Computed values

When the (11-21) surface of Sc3IrAl3Ge2 in P-62m is calculated with r2SCAN meta-GGA, the γ_surf is 1.6 J/m^2.